Simulation summary

AgPb (space group #123) by TPSS (remark: doubtful: the cell and its end members may not have kept one structure) -> ΔE_mix vs. Fm-3m Pb and Fm-3m Ag 110.1 meV/atom